We ran vdW-DF on IrTeBr (P3m1) and found that its volume of the conventional unit cell (Z = 1) is 85.36 Å³.